Simulation summary

CoPt (001) on top of MgO (100) by r2SCAN+rVV10 with HSE06 band edges (remark: this method failed a lab check: a barrier's change between two metals on one substrate) => electron Schottky barrier 4.20 eV, hole Schottky barrier 2.50 eV
Rb2Ag2HgCl6 [R-3m] by r2SCAN+rVV10 => mean Rb Bader volume 31.9 Å^3, mean Ag Bader volume 23.3 Å^3, mean Hg Bader volume 19.6 Å^3, mean Cl Bader volume 32.7 Å^3
Sr₃Sn₂O₇ (100)/GaAs (100) heterointerface by r2SCAN+rVV10 with HSE06 band edges => Ev(Sr₃Sn₂O₇) - Ev(GaAs) -3.04 eV, Ec(Sr₃Sn₂O₇) - Ec(GaAs) -0.22 eV
TlPO3 [P212121], (001) surface by r2SCAN meta-GGA => surface ionization potential 6.2 eV
La₂O₇SbY [Imma] by r2SCAN meta-GGA => me* (DOS) 0.55 m₀, conduction band effective density of states Nc at 300 K 1e+19 cm^-3, gap to the next-higher conduction band 1.33 eV, hole effective mass 1.5 m₀, mdh* 1.7 m₀, valence band effective density of states Nv at 300 K 5.5e+19 cm^-3
B11 AuTi [P4/nmm], +2.4% strain applied along the [001] axis by rev-vdW-DF2 => near-Fermi-level density of states (DOS, window half-width ≈ 0.2 eV) 0.527 states/eV per atom, average Fermi velocity 4.324 10⁵ m/s, total energy per atom referenced to zero strain 3.400 meV atom⁻¹, uniaxial tensile stress (negative in compression) 2.489 GPa
zirconium niobium nitride (Zr₃NbN₄) [R3̄m], (112̄0) facet, 4.8 Å slab by r2SCAN+rVV10 => E_surf 3.0 J m-2
B₄F₂HgO₆ [P1̄] by r2SCAN meta-GGA => volume 11 A^3/atom
germanium dioxide (GeO₂) [I4/m] by r2SCAN shifted to the HSE06 gap => energy at which direct absorption first reaches 1 per micrometre 5.58 eV, calculated absorption edge offset above Eg 0.61 eV, energy at which direct absorption first reaches 10 per micrometre 6.25 eV, direct contribution to the absorption coefficient at 589 nm 0.00 per μm, ideal solar conversion efficiency of a 0.5 micron thick PV cell without phonon-assisted absorption 0.0 %
C₃₆H₃₄CoN₂O₆ [P1̄] by r2SCAN+rVV10 => elastic shear modulus 7.1 GPa, elastic modulus 18.4 GPa, Poisson's ratio 0.29, density ρ 1.45 g/cm^3, bulk modulus 12.8 GPa, A^U 5.3
aluminum nitride (AlN) [P4₂/mnm], T/K = 600 by r2SCAN meta-GGA => κL 94 W m-1 K-1, kL (no isotope scattering) 94 W m-1 K-1, lattice thermal conductivity of a polycrystal with 100 nm grains 47 W m-1 K-1, lattice thermal diffusivity 29 mm²/s, constant-volume heat capacity 3.30 MJ/(m³ K), anharmonic phonon line width in % of frequency (heat-capacity-weighted average) 0.60
Mo₂C/ZnS (110) Schottky contact by r2SCAN with HSE06 band edges (remark: this method failed a lab check: a barrier's change between two contacts on one III–V crystal; this method failed a lab check: a barrier's change between two nitrides or other such compounds on Si or Ge) => electron Schottky barrier 1.68 eV, hole Schottky barrier 1.68 eV